Computed values

We ran r²SCAN+rVV10 on monoclinic C7H17Br2MnNO4 in P2_1 and found that its hole effective mass along [101] is 49 m₀.
When monoclinic VIn15Sb8P8 in C2 is calculated with r²SCAN+rVV10, the maximum on-site magnetic moment is 1.82 μB, the net magnetization is 0.00 T and the energetic preference for ferromagnetism over the lowest-lying alternative ordering is -1 meV per magnetic atom.
We ran hybrid DFT (HSE06) on the (100) surface of SnGeO3 in P21/c (ending in O over Ge, from the bulk band edges) and found that its surface electron affinity χ is 3.54 eV.
We ran DFT (r2SCAN) on orthorhombic Mg2NiPdAs2 in Ibam and found that its PDOS(E_F) of nickel 3d orbitals per eV per atom of Ni is 0.78, its PDOS(E_F) of palladium 4d orbitals per eV per atom of Pd is 0.30, its PDOS(E_F) of arsenic 4s orbitals per eV per atom of As is 0.019 and its PDOS(E_F) of arsenic 4p orbitals per eV per atom of As is 0.47.